ordered AlP0.75As0.25 in No. 115, uniaxially strained by -0.8% along [100]
functional: PET-OMat-S (machine-learned potential)
average volume per atom: 21.4 Å³ per atom